Calculated properties

cubic ScCu$_{4}$Sn (space group F$\bar{4}$3m)
functional: r2SCAN
computed band-gap energy (incl. SOC): 0.00 eV

Ca3Tl2Pb (space group Cmmm)
functional: r2SCAN
computed band-gap energy (incl. SOC): 0.00 eV

SrW0.25Mo0.75O4 (space group I41/a), random alloy
functional: HSE06
computed band-gap energy (incl. SOC): 5.31 eV
computed band gap bowing parameter: 0.73 eV

monoclinic TaPdPt$_{4}$ (space group C2/m)
functional: r2SCAN
computed band-gap energy (incl. SOC): 0.00 eV

Hf$_{0.9}$Zr$_{0.1}$O$_{2}$ (space group Pbca), random-alloy phase
functional: HSE06
computed band-gap energy (incl. SOC): 5.84 eV
computed smallest direct gap: 6.10 eV
computed band gap bowing parameter: 0.63 eV

D022 WNi$_{3}$
functional: r2SCAN
computed band-gap energy (incl. SOC): 0.00 eV

monoclinic PtIrS$_{4}$ (space group C2/m)
functional: r2SCAN+rVV10
computed band-gap energy (incl. SOC): 0.00 eV

hexagonal Sn$_{2}$TaNbTe$_{4}$ (space group P$\bar{6}$m2)
functional: HSE06
computed band-gap energy (incl. SOC): 0.00 eV

orthorhombic Nb$_{4}$WMo (space group Cmmm)
functional: r2SCAN
computed band-gap energy (incl. SOC): 0.00 eV

Pb$_{0.364}$Mg$_{0.636}$S (space group Fm$\bar{3}$m), random-alloy phase
functional: HSE06
computed band-gap energy (incl. SOC): 1.95 eV

monoclinic CuAl$_{31}$Sn$_{16}$Te$_{16}$ (space group P2)
functional: HSEsol
computed band-gap energy (incl. SOC): 0.60 eV
ρ$_{calc}$: 4.28 g/cm^3
decomposition energy ΔE$_{d}$ (compound minus competing phases): 94 meV per atom

Cu$_{0.25}$Ag$_{0.75}$GaS$_{2}$ (space group I$\bar{4}$2d), random-alloy phase
functional: HSE06
computed band-gap energy (incl. SOC): 2.10 eV
computed band gap bowing parameter: 0.60 eV